Within r2SCAN, tungsten cobalt carbide (W4Co2C) [Fd-3m] is found to have a conventional cell volume (Z = 16) of 1425 Å³.
Within r2SCAN, lithium manganese phosphide (LiMnP) [P4/nmm] is found to have a conventional cell volume of 98.10 Å³ and a number of atoms in the cell of 6.
Within r2SCAN, platinum thallium phosphide (Pt5TlP) [P4/mmm] is found to have a conventional cell volume (Z = 1) of 112.8 Å³.
Within PET-OMat-S (machine-learned potential), Mn6PbGe [P4/mmm] (remark: not the ground state) is found to have a conventional cell volume of 105.5 Å³ and a number of atoms in the cell of 8.
TlScAlF7 [P21] was studied in r2SCAN+rVV10, where its conventional cell volume (Z = 2) equals 274.2 Å³ and its volume per atom equals 13.71 Å³.
Within LDA, magnesium zinc oxide (MgZnO2) [P3m1] is found to have a conventional cell volume of 45.85 Å³ and a number of atoms in the cell of 4.
Within r2SCAN, BaNi2(AsO4)2 [R-3] is found to have a conventional cell volume (hexagonal axes) of 502.7 Å³ and a number of atoms in the cell of 39.
RhPtCu6 intermetallic [P-6m2] was studied in PBEsol, where its conventional cell volume (Z = 1) equals 97.49 Å³.
CaMg2Au [Pnma] was studied in r2SCAN, where its conventional cell volume (16 atoms) equals 377.6 Å³.
Within MEAM (force field), Pd5Ni [P-3m1] is found to have a conventional cell volume (6 atoms) of 85.32 Å³ and a volume per atom of 14.22 Å³.
Within PET-OMAD-S+D3(BJ) (machine-learned potential), magnesium cadmium sulfide (Mg2Cd3S5) [Imm2] is found to have a conventional cell volume of 462.5 Å³ and a number of formula units Z of 2.
Within r2SCAN+rVV10, TaNbGe2As6 [P-1] is found to have a conventional cell volume of 773.2 Å³ and a number of formula units Z of 4.
hafnium tantalum titanium silicide (HfTa2TiSi2) [Pmc21] was studied in AM05, where its conventional cell volume equals 192.9 Å³, its number of atoms in the cell equals 12 and its volume per atom equals 16.08 Å³.
VSi4C4Sn [Cm] was studied in PBEsol, where its conventional cell volume equals 238.9 Å³ and its number of formula units Z equals 2.
Within PBEsol, Co4PdPt2Mn2 intermetallic [C2/m] is found to have a conventional cell volume (Z = 2) of 226.0 Å³.
Ir4GeSi3 [Pm] was studied in PBE, where its conventional cell volume equals 118.8 Å³ and its number of formula units Z equals 1.
Zn9O8(OH)F [C2] was studied in HSE06+D3, where its conventional cell volume equals 915.2 Å³ and its number of atoms in the cell equals 80.
Within HSE06, Ba4Sr2N3H3 [C2/m] is found to have a conventional cell volume (Z = 2) of 524.2 Å³.
Al2SbAs [P4/mmm] was studied in LDA, where its conventional cell volume equals 81.19 Å³, its number of atoms in the cell equals 4 and its volume per atom equals 20.30 Å³.
Within PET-OMAD-S (machine-learned potential), gallium aluminum oxide (GaAl3O6) [R3] is found to have a conventional cell volume (hexagonal axes, 30 atoms) of 265.4 Å³.
silver gallium arsenide (Ag5GaAs) [P4/mmm] was studied in PET-OMat-S (machine-learned potential), where its conventional cell volume equals 133.3 Å³ and its number of atoms in the cell equals 7.
LaTaN2I2 [P2/m] was studied in r2SCAN+rVV10, where its conventional cell volume (12 atoms) equals 277.9 Å³.
Fe3(P2O7)2 [P1] was studied in r2SCAN+U, where its conventional cell volume (Z = 1) equals 276.2 Å³ and its volume per atom equals 13.15 Å³.
Within CAM-B3LYP, AgIn4AlSe8 [P-42m] is found to have a conventional cell volume (14 atoms) of 412.0 Å³.